DFT-r2SCAN run on YSi8O in R-3m, temperature: 300 finished: r2SCAN-BTE phonon thermal conductivity at 300 K, maximised over all directions = 40.16 W m-1 K-1, average lattice thermal conductivity κL at 300 K without isotope scattering (Boltzmann transport equation, r2SCAN) = 32.67 W m-1 K-1, proportion of heat-carrying phonon scattering due to four-phonon interactions in an r2SCAN BTE calculation at 300 K = 5.1 %, mean free path above which phonons carry half of the heat at 300 K (Boltzmann transport, r²SCAN) = 66.0 nm, lattice thermal conductivity along the a axis at 300 K from the Boltzmann transport equation with r2SCAN = 40.16 W m-1 K-1, b-axis lattice thermal conductivity at 300 K from the Boltzmann transport equation with r2SCAN = 40.16 W m-1 K-1
r²SCAN+rVV10 run on InGaTe2 in Cm, #8 finished: r2SCAN-BTE phonon thermal conductivity at 300 K, maximised over all directions = 6.05 W m-1 K-1
DFT-r2SCAN run on Zn2GeS4 in I-42m, #121, temperature: 300 finished: r2SCAN-BTE phonon thermal conductivity at 300 K, maximised over all directions = 16.68 W m-1 K-1, average lattice thermal conductivity κL at 300 K without isotope scattering (Boltzmann transport equation, r2SCAN) = 12.99 W m-1 K-1, proportion of heat-carrying phonon scattering due to four-phonon interactions in an r2SCAN BTE calculation at 300 K = 10.0 %, mean free path above which phonons carry half of the heat at 300 K (Boltzmann transport, r²SCAN) = 158.0 nm, lattice thermal conductivity along the a axis at 300 K from the Boltzmann transport equation with r2SCAN = 10.28 W m-1 K-1, b-axis lattice thermal conductivity at 300 K from the Boltzmann transport equation with r2SCAN = 10.28 W m-1 K-1
DFT-r2SCAN run on spinel MgRh2O4 in Fd-3m, temperature: 300 finished: r2SCAN-BTE phonon thermal conductivity at 300 K, maximised over all directions = 55.81 W m-1 K-1, average lattice thermal conductivity κL at 300 K without isotope scattering (Boltzmann transport equation, r2SCAN) = 56.21 W m-1 K-1, proportion of heat-carrying phonon scattering due to four-phonon interactions in an r2SCAN BTE calculation at 300 K = 2.7 %, mean free path above which phonons carry half of the heat at 300 K (Boltzmann transport, r²SCAN) = 205.7 nm, lattice thermal conductivity along the a axis at 300 K from the Boltzmann transport equation with r2SCAN = 55.81 W m-1 K-1, b-axis lattice thermal conductivity at 300 K from the Boltzmann transport equation with r2SCAN = 55.81 W m-1 K-1